First-principles data

Y5PtAg2 (Pbam) was studied in r2SCAN meta-GGA, where its ΔE_hull equals 43 meV per atom, its crystal binding energy relative to isolated atoms equals 4.50 eV/atom, its DOS(E_F) equals 0.92 per eV per atom, its band value of the electronic specific heat coefficient equals 17.44 mJ/(mol K²), its density ρ equals 6.88 g cm⁻³ and its heat of formation with spin-orbit effects included equals -0.495 eV/atom.
HfTiMoAu (P4mm) was studied in r2SCAN meta-GGA, where its ΔE_hull equals 12 meV per atom, its crystal binding energy relative to isolated atoms equals 5.39 eV/atom, its DOS(E_F) equals 0.75 per eV per atom, its band value of the electronic specific heat coefficient equals 7.04 mJ/(mol K²), its density ρ equals 12.31 g cm⁻³ and its heat of formation with spin-orbit effects included equals -0.386 eV/atom.
BaPtIn3 (#107) was studied in r2SCAN meta-GGA, where its ΔE_hull equals 11 meV per atom, its crystal binding energy relative to isolated atoms equals 3.67 eV/atom, its DOS(E_F) equals 0.49 per eV per atom, its band value of the electronic specific heat coefficient equals 5.75 mJ/(mol K²), its density ρ equals 8.32 g cm⁻³ and its heat of formation with spin-orbit effects included equals -0.675 eV/atom.
NiCuP2 (P-3m1) was studied in PBEsol+DMFT, where its Sommerfeld coefficient γ equals 3.312 mJ/(mol K²).
CsVO3 (#57) was studied in r2SCAN meta-GGA, where its vibrational entropy at 50 K equals 26.0 J/(mol K), its vibrational entropy at 100 K equals 59.0 J/(mol K), its vibrational entropy at 200 K equals 108.0 J/(mol K), its vibrational entropy at 298 K equals 144.0 J/(mol K), its vibrational entropy at 600 K equals 218.0 J/(mol K) and its vibrational entropy at 1000 K equals 278.5 J/(mol K).
CoGe4 (#152) was studied in PBEsol+DMFT, where its Sommerfeld coefficient γ equals 2.595 mJ/(mol K²).
Zr2GaN (#194) (element: Ga) was studied in a learned potential, harmonic, on a structure that the potential relaxed and DFT didn't, where its upper-to-lower edge frequency ratio of the lowest phonon band gap (machine-learning potential, 1 if no gap) equals 1.72, its E_ZP (ML potential) equals 48.3 meV per atom, its MLIP vibrational entropy S_vib at 298 K equals 103.2 J/(mol K), its Ga phonon band center (MLIP) equals 137 cm^-1 and its rms displacement of Ga along one axis at 298 K from a machine-learned potential equals 0.094 Å.
Within r2SCAN, harmonic, MnGa3 (P42/mnm) is found to have an upper bound over lower bound of the lowest forbidden phonon frequency range (DFT-r2SCAN, 1 if there is none) of 1, a zero-point vibrational energy (ZPVE) from the r2SCAN meta-GGA of 30.7 meV per atom and a harmonic vibrational entropy at 298 K from r2SCAN of 138.8 J/(mol K).